Calculated properties

Crystal  Symmetry  Functional  Result
SnNi  P63/mmc  HISS  unit cell volume 66.55 Å³; number of formula units Z 2; volume per atom 16.64 Å³
alpha-cadmium(II) sulfate  Pmn21  PET-OMATPES (a learned potential that was trained on r2SCAN), at its own relaxed structure and not DFT's  unit cell volume 146.8 Å³; number of formula units Z 2